DFT (PBEsol) run on orthorhombic In6GaN7 (#44), neutral O in an interstitial position, 28-atom host supercell finished: calculated ε(lowest unoccupied) − ε(highest occupied) = 0.000 eV
DFT (LDA) run on HfZrSe3Te (Pm), neutral Hf interstitial, 24-atom cell finished: calculated ε(lowest unoccupied) − ε(highest occupied) = 0.000 eV
hybrid DFT (HSE06) run on rhombohedral LiLa2FeO6 (#148), Fe-site Mo, substitution level 1/4 (remark: not the ground state) finished: calculated ε(lowest unoccupied) − ε(highest occupied) = 1.464 eV, net spin magnetic moment per cell = 8 μ_B, largest on-site spin moment = 2.828 μ_B
r2SCAN+SOC run on chalcopyrite CuInS2 (I-42d), Cd substituting for Cu, 25% Cd finished: calculated ε(lowest unoccupied) − ε(highest occupied) = 0.000 eV
hybrid DFT (HSE06) run on monoclinic In3GaAl4Sb8 (#6), neutral vacant Sb site (site 3 of 8), 32-atom host supercell finished: calculated ε(lowest unoccupied) − ε(highest occupied) = 0.000 eV
TASK run on orthorhombic BaO3 (#41), O-site P (5-fold site), 16.7% P doping finished: calculated ε(lowest unoccupied) − ε(highest occupied) = 0.657 eV
DFT (r2SCAN) run on Cd3Hg3S4Se2 (P3m1) finished: calculated ε(lowest unoccupied) − ε(highest occupied) = 0.139 eV
DD-RSH-CAM run on tetragonal K2AlH5 (#123), neutral vacant H site (2-fold site), 32-atom host supercell finished: calculated ε(lowest unoccupied) − ε(highest occupied) = 2.192 eV, net spin magnetic moment per cell = 1 μ_B, largest on-site spin moment = 0.022 μ_B